Computed values

| Formula | Space group | Case | Theory | Remark | Result |
|---|---|---|---|---|---|
| rubidium tin arsenide Rb2SnAs2 | Ibam, No. 72 | conduction electrons | HSE06 with spin–orbit coupling | - | (S²σ/τ)_max at T = 300 K subject to abs(S) ≥ 100 μV/K 18 ×10¹⁰ W/(m K² s) |
| Na3BP2 | P21/c | Na vacancy, site 4e at 0.22 0.03 0.39 | r²SCAN with HSE06 band edges | further charges may be stable | ZPL (e⁻ capture at q = 0) 2.12 eV; reorganisation energy λ for electron capture by a centre of charge 0 0.40 eV; mean phonon energy ħω for electron capture at q = 0 33 meV; lower limit of the Huang-Rhys parameter for electron capture at q = 0 12.1; configuration-coordinate crossing-point barrier for electron capture by the 0 charge state 1.83 eV; free-to-bound emission peak (radiative electron capture, initial q = 0) 1.72 eV |
| yttrium scandium silicide Y5Sc5Si6 | Amm2, No. 38 | - | r2SCAN | metallic, and in good metals electrons carry most of the heat | B/G 1.26; longitudinal speed of sound 6.56 km/s; v_t 4.07 km/s; Debye sound velocity v_D 4.49 km/s; Debye temperature 477 K; amorphous limit of the lattice thermal conductivity 1.0 W m-1 K-1 |
| Ni4TiGeO8 | F-43m, No. 216 | - | r²SCAN+U | - | phonon free energy F_ph(50 K) 70 meV/atom; phonon free energy F_ph(100 K) 69 meV/atom; phonon free energy F_ph(200 K) 62 meV/atom; phonon free energy F_ph(298 K) 49 meV/atom; phonon free energy F_ph(600 K) -29 meV/atom; phonon free energy F_ph(1000 K) -188 meV/atom |
| copper yttrium telluride CuYTe2 | I-42d, No. 122 | cell parameters taken from CuInTe2 | r2SCAN | - | mean NN distance 2.625 Å; ⟨d⟩ from the Y site to its 4 NNs 2.887 Å |
| zirconium gallium antimonide Zr10GaSb6 | P-31m, No. 162 | - | r2SCAN | - | σ_abs/V for a small spherical nanoparticle in water at λ = 400–700 nm 16 μm²/μm³; σ_abs/V for a small spherical nanoparticle in water at λ = 700–1350 nm 5.3 μm²/μm³ |
| Ba3GeO5 | P-43m, No. 215 | hole transport | HSE06 with spin–orbit coupling | - | Seebeck coefficient (1e+18 cm⁻³ doping, 300 K) 771 μV K⁻¹; Seebeck coefficient (1e+19 cm⁻³ doping, 300 K) 573 μV K⁻¹; Seebeck coefficient (1e+20 cm⁻³ doping, 300 K) 374 μV K⁻¹; Seebeck coefficient (1e+21 cm⁻³ doping, 300 K) 178 μV K⁻¹ |
| BaSrCu6Si2 | P21/m | 2 + 2 superlattice | r²SCAN+SOC | - | density of electronic states g(E) within roughly 0.4 eV on either side of the Fermi level 0.420 states/eV per atom |
| Ca3HfSi2O9 | P21/c | - | r2SCAN | - | formation energy per atom -3.41 eV atom⁻¹ |
| Mg-Ta-Cu compound MgTaCu2 | Pmmm, No. 47 | - | HSE06 | - | calculated E_g 0.00 eV |
| Ba-Ag-In compound Ba2Ag2In | Immm, No. 71 | - | r2SCAN | - | lattice parameter a 4.952 Å; b lattice parameter 6.324 Å; density 6.363 g/cc; mean NN distance 3.162 Å |
| Ti-Fe-Ga-Al compound Ti2Fe4GaAl | P4/mmm, No. 123 | - | r2SCAN | - | logarithmic volume derivative of the magnetic moment 3.57; bulk modulus 150 GPa |
| indium aluminum molybdenum oxide InAlMo2O8 | P-3m1, No. 164 | (0001) biaxial strain, ε = +1% | PBEsol | - | E(ε) − E(0) 1.650 meV/atom; avg. in-plane stress (+ = tension) 1.637 GPa |
| Rh-Cu-Zn compound Rh2CuZn | C2/m, No. 12 | - | r2SCAN | - | g(E_F) 0.83 per eV per atom |
| Y2Ir3Ga | R-3m | Ge substituting for Ga, 1 in 4 | mBEEF | doubtful: it includes the strain energy of another functional's geometry | substitutional energy -0.02 eV |
| NaCu2MnBr6 | C2/c | - | r²SCAN+U+rVV10 | - | Cu NQCC (absolute value) 13.8 MHz; maximum copper nuclear quadrupole resonance (NQR) frequency 7.22 MHz; Mn-site V_zz -2.57 ×10²¹ V/m²; η_Q(Mn) 0.22; Mn NQCC (absolute value) 20.5 MHz; maximum manganese nuclear quadrupole resonance (NQR) frequency 6.10 MHz |
| Zn2Au10Ga9Sb9 | P3 | far pair | PBEsol | - | density of electronic states g(E) within roughly 0.4 eV on either side of the Fermi level 0.364 states/eV per atom |
| Pd5ZnAl2 | Pbam | - | r2SCAN | - | g(E_F) 0.22 per eV per atom |
| magnesium platinum phosphide MgPt5P | P4/mmm, No. 123 | - | r2SCAN | - | dω_max/dP 3.8 cm-1/GPa; Grüneisen parameter of the highest-frequency mode 2.46; minimum of −∂ln ω_i/∂ln V over modes with ω_i ≥ 50 cm-1 2.2; modulus of volume elasticity 218 GPa |
| cesium gold iodide Cs3Au2I | Immm, No. 71 | -3% [001] uniaxial strain, lateral dimensions fixed | HSE06 | - | calculated lowest direct bandgap 3.311 eV; E(ε) − E(0) 2.109 meV/atom; uniaxial stress (tension positive) -0.421 GPa |
| indium tin bromide In6SnBr8 | R-3, No. 148 | Zn on the In site (Zn_In) | the study of a defect (r²SCAN+rVV10, against HSE06's band edges) | - | formation energy of the defect with the Fermi level at mid-gap, under growth conditions that favour it 0.71 eV |
| LiBa4B3N6 | Im-3m, No. 229 | - | HSE12s | - | calculated E_g 3.29 eV |
| KTl(CN)4 | I4_1/a, No. 88 | - | r2SCAN | - | average atomic basin volume of potassium from Bader analysis 22.4 Å³; average atomic basin volume of thallium from Bader analysis 20.3 Å³; average atomic basin volume of carbon from Bader analysis 13.3 Å³; average atomic basin volume of nitrogen from Bader analysis 22.7 Å³ |
| magnesium vanadium oxide Mg2V3O8 | C2/m, No. 12 | - | HSE06 | - | max. abs. magnetic moment per V atom (within atomic spheres) 0.79 μB |
| Ag6ZnBe2Si3Se12 | I-4 | - | r2SCAN | - | total magnetic moment per atom 0.00 μ_B/atom |
| SrGa2Te2Se2 | Cccm, No. 66 | - | r²SCAN+rVV10 | - | Te rms displacement from equilibrium along a, ⟨u_a²⟩^(1/2), at 298 K 0.106 Å; b-axis RMS displacement of Te at 298 K 0.130 Å; square root of the c-axis mean-square displacement (MSD) of Te at 298 K 0.102 Å; Se rms displacement from equilibrium along a, ⟨u_a²⟩^(1/2), at 298 K 0.110 Å; b-axis RMS displacement of Se at 298 K 0.107 Å; square root of the c-axis mean-square displacement (MSD) of Se at 298 K 0.122 Å |
| LaTe | P63/mmc | - | r²SCAN+rVV10 | - | L* 47; color coordinate a* 4; CIE 1976 b* coordinate -14; CIELAB chroma C* 15 |
| InSbGeS4 | R3m | - | rVV10 | - | average volume per atom 23.2 A^3/atom |
| Mg2Cd3SSe4 | R3m, No. 160 | (0001) biaxial strain, ε = +1.5% | rev-vdW-DF2 | - | calculated lowest direct bandgap 0.973 eV |
| thallium gallium uranium bromide TlGaUBr6 | P-31c, No. 163 | - | r²SCAN+U | - | Tl-site V_zz 1.73 ×10²¹ V/m²; η_Q(Tl) 0.00; Ga-site V_zz 0.50 ×10²¹ V/m²; η_Q(Ga) 0.00; Ga NQCC (absolute value) 2.05 MHz; maximum gallium nuclear quadrupole resonance (NQR) frequency 1.03 MHz |
| Cs4Mg2Cd2Sb3P | Fmm2 | at 1.5 GPa | PBE0 | - | calculated E_g 1.57 eV |
| bismuth tungsten oxide Bi6WO12 | R-3, No. 148 | shear strain of +4.5% between the [1-100] and [11-20] directions | HSE06 | - | calculated E_g 3.36 eV |